r²SCAN+rVV10 gives Na3TcCl7 [Cm, No. 8] an E above hull of 79 meV/atom, a cohesive energy per atom of 3.35 eV/atom and a ρ_calc of 2.30 g/cm³.
r2SCAN predicts that Sc6Sn2N [Fm-3m] has a bulk modulus of 87 GPa.
r2SCAN gives a neutral Ge vacancy defect (site 3 of 7) in Sn7Ge7Si2 [P3m1, No. 156] (48-site supercell) (remark: doubtful: the moment doesn't fit the electron count, so bands are partly filled on this k-mesh) a cell spin magnetic moment of 0.705 μB and a maximum site-projected spin moment of 0.102 μB.
r2SCAN predicts that La7Y5 [C2/m, No. 12] has a cohesive energy per atom of 3.99 eV/atom and a ρ_calc of 5.41 g/cm³.